## orthorhombic AuPd2Zr (Fmmm)
rev-vdW-DF2 results
unit cell volume: 269.7 Å³
number of atoms in the cell: 16

## LaNiAl (Pnma)
r2SCAN meta-GGA results
unit cell volume (Z = 4): 238.9 Å³

## tetragonal InCuMg5 (P4/mmm)
r2SCAN meta-GGA results
unit cell volume (Z = 1): 145.8 Å³

## triclinic AlTlZnSeTe3 (P1)
DFT-LDA results
unit cell volume: 201.8 Å³
number of formula units Z: 1
volume per atom: 28.83 Å³

## rhombohedral CuLaSbS (R-3m)
DFT (PBEsol) results
unit cell volume (hexagonal axes, Z = 6): 582.5 Å³

## K3RbCd2Cl4Br4 (Amm2)
PET-OMAD-S+D3(BJ) (machine-learned potential) results
unit cell volume: 837.8 Å³
number of atoms in the cell: 28

## rocksalt cadmium telluride
DFT (PBEsol) results
unit cell volume (8 atoms): 214.2 Å³
volume per atom: 26.78 Å³

## hexagonal Mo3Ni2O8 (P63mc)
vdW-DF3-opt2 results
unit cell volume: 279.5 Å³
number of atoms in the cell: 26

## In4BAs4Sb (R3m)
r2SCAN meta-GGA results
unit cell volume (hexagonal axes, Z = 3): 807.7 Å³

## triclinic La3GeI5 (P-1)
PET-OMAD-S (machine-learned potential) results
unit cell volume: 698.7 Å³
number of formula units Z: 2
volume per atom: 38.82 Å³

## rhombohedral ZnHg3Se4 (R3m)
DFT-LDA results
unit cell volume (hexagonal axes, 24 atoms): 636.0 Å³

## tetragonal Pd3NiRu4Si4 (I-42m)
PET-OMat-S (machine-learned potential) results
unit cell volume: 334.3 Å³
number of formula units Z: 2
volume per atom: 13.93 Å³

## orthorhombic Co5Fe2Ge (Pbam)
DFT (PBEsol) results
unit cell volume: 172.8 Å³
number of formula units Z: 2

## orthorhombic Sr3BaH4N4 (Imm2)
PET-MAD-S 1.6 (machine-learned potential) results
unit cell volume: 381.1 Å³
number of atoms in the cell: 24
volume per atom: 15.88 Å³

## hexagonal Ba3RaN (P63/mmc)
r2SCAN meta-GGA results
unit cell volume (10 atoms): 538.4 Å³

## tetragonal NiYAs (P4/nmm)
DFT (PBE) results
unit cell volume: 108.1 Å³
number of atoms in the cell: 6

## tetragonal CrMn2O6 (P42/mnm)
DFT (PBE) results
unit cell volume (18 atoms): 169.7 Å³
volume per atom: 9.430 Å³

## rhombohedral Al7Cu2YLa2 (R-3m)
r2SCAN meta-GGA results
unit cell volume (hexagonal axes): 699.5 Å³
number of atoms in the cell: 36

## triclinic Cu2Li7Cl11 (P-1)
r2SCAN meta-GGA results
unit cell volume (Z = 1): 389.4 Å³

## monoclinic LaTiO3 (lanthanum titanium trioxide) (C2/m)
r2SCAN meta-GGA results
unit cell volume: 301.7 Å³
number of atoms in the cell: 20

## orthorhombic ZnGeSbAs (I212121)
MACE-MPA-0 (machine-learned potential) results
unit cell volume (16 atoms): 421.7 Å³

## rhombohedral Al2ScLaO6 (R32)
DFT (PBE) results
unit cell volume (hexagonal axes): 316.7 Å³
number of atoms in the cell: 30
volume per atom: 10.56 Å³

## monoclinic Cd2Cs4Br3Cl5 (Pm)
r2SCAN meta-GGA results
unit cell volume: 546.4 Å³
number of formula units Z: 1
volume per atom: 39.03 Å³

## rocksalt silicon carbide
PBE+D3(BJ) results
unit cell volume: 65.28 Å³
number of atoms in the cell: 8
volume per atom: 8.160 Å³